With r2SCAN meta-GGA, we obtain for TiNb<sub>3</sub>Ga<sub>4</sub> (No. 31) an ε<sub>2</sub> at 0.5 eV excluding the intraband (Drude) term of 84, an ε<sub>2</sub> at 0.75 eV excluding the intraband (Drude) term of 61, an ε<sub>2</sub> at 1 eV excluding the intraband (Drude) term of 43, an ε<sub>2</sub> at 1.25 eV excluding the intraband (Drude) term of 29, an ε<sub>2</sub> at 1.5 eV excluding the intraband (Drude) term of 26 and an ε<sub>2</sub> at 2 eV excluding the intraband (Drude) term of 24.

Calculations on Ba<sub>5</sub>Pt<sub>2</sub>AlO<sub>11</sub> (No. 62) with r2SCAN meta-GGA yield a magnetic moment of 0.05 μB/atom.

Calculations on RbAgTcCl<sub>6</sub> (No. 163) with r²SCAN+rVV10 yield a magnetic moment of 0.00 μB/atom.

Calculations on Sc<sub>2</sub>V<sub>2</sub>O<sub>7</sub> (No. 12) with HSE06 hybrid DFT yield a cell volume per atom of 12.6 A^3/atom.

With PBEsol+DMFT, we obtain for CsVS2 (C2/c) a largest persistent d-electron local moment in the paramagnet of 0.775 μB, a maximum equal-time d-shell moment of 1.843 μB and an effective mass enhancement of 1.961.

With DFT (PBEsol), we obtain for HgO (R3m) a lowest zone-center optical phonon frequency (negative if imaginary) of 23.07 1/cm.

Calculations on ZnIn2Se4 (I-4) with r²SCAN and r²SCAN+rVV10 (remark: signs depend on the cell's orientation) yield a purely electronic Pockels coefficient r63 of 3.33 pm/V, a purely electronic Pockels coefficient r41 of 3.35 pm/V, a purely electronic Pockels coefficient r51 of 0.02 pm/V and a purely electronic Pockels coefficient r13 of 0.02 pm/V.

Calculations on α-Fe<sub>2</sub>O<sub>3</sub>(10-11) (top layer O, then Fe) with r²SCAN+U yield a local moment on the iron atoms nearest the surface of 3.59 μB.

Calculations on Sc<sub>2</sub>WMoC<sub>3</sub> (No. 8) with r2SCAN meta-GGA yield a carbon 2p occupation number per atom of 3.3 and a centroid of the occupied C 2p PDOS (E<sub>F</sub> = 0) of -3.86 eV.

With r²SCAN+rVV10, we obtain for MgMnGa4Se8 (P-4) a highest phonon frequency ω<sub>max</sub> of 316 1/cm, a highest zone-centre LO frequency of 315 1/cm, a phonon band centre of 166 1/cm, a Debye temperature from the mean phonon frequency of 318 K, a maximum phonon gap width Δω<sub>max</sub> of 15 1/cm and a zero-point energy of 30.8 meV/atom.

Calculations on ScAg<sub>3</sub>Zn<sub>2</sub> (No. 194) with r2SCAN meta-GGA yield a spectral width of the indefinite-permittivity range of 0.00 eV and a ⟨ε<sub>2</sub>^inter⟩ (800–2500 nm) of 39.

Calculations on BiRh<sub>3</sub>O<sub>6</sub> (No. 65) with r2SCAN meta-GGA (remark: metallic, and in good metals electrons carry most of the heat) yield a ratio of bulk modulus to shear modulus of 2.47, a longitudinal elastic wave velocity (v<sub>l</sub>) of 6.18 km s⁻¹, a transverse sound velocity of 3.17 km s⁻¹, a v<sub>m</sub> of 3.55 km s⁻¹, a Debye characteristic temperature of 464 K and an amorphous limit of the lattice thermal conductivity of 1.3 W/m-K.

Calculations on MgGa<sub>6</sub>Sn (No. 123) with r2SCAN meta-GGA yield an unscreened plasma energy of the conduction electrons of 9.14 eV, a ħω of the lowest plasmon of 13.55 eV, a −Re(ε)/Im(ε) at a wavelength of 633 nm of 2.1, an α<sub>s</sub> (opaque sample) of 10 %, a visible light transmission (VLT) through a 10 nm film of 9 % and a spectral width of the indefinite-permittivity range of 0.00 eV.

Calculations on VCrAl (No. 156) with r2SCAN meta-GGA yield a magnetic moment of 0.00 μB/atom.

Calculations on Li2Sr2AsP (P-6m2) with r2SCAN meta-GGA yield an E above hull of 3 meV/atom, an E<sub>coh</sub> of 3.35 eV atom⁻¹ and a D<sub>calc</sub> of 3.55 g cm⁻³.

With r²SCAN+U, we obtain for Ag<sub>4</sub>Ni<sub>3</sub>Sb<sub>2</sub>O<sub>10</sub> (No. 12) (evaluated at temperature T = 300 K) an ω at 50% κ<sub>ph</sub> accumulation (100 nm grains) of 101 1/cm and an ω at 90% κ<sub>ph</sub> accumulation (100 nm grains) of 224 1/cm.